DFT results

compound; space group; system; method; remark; formation energy with Fermi level in mid gap [eV]
Sr2ZnBiP; P21/m; Dy on Sr's site, site 2e at 0.23 0.25 0.97, in the growth that favours it most; r2SCAN+rVV10 with HSE06 band edges; -; 1.21
Bi2O2(TeO3); Aem2; Bi on Te's site, in the growth that favours it most; r2SCAN+rVV10 with HSE06 band edges; further charges may be stable; 0.76
monoclinic strontium zinc tungsten oxide Sr2ZnWO6; P2_1/c; H interstitial, optimal growth conditions for forming the defect; r2SCAN with HSE06 band edges; The perfect crystal gains by a distortion that a defect or a carrier set off in another calculation, so it is probably unstable at 0 K, and these numbers are for the undistorted form; 0.61
trigonal BaMg2Bi2 intermetallic; P-3m1; C atom occupying a Bi lattice site, optimal growth conditions for forming the defect; r2SCAN+rVV10 with HSE06 band edges; -; 2.53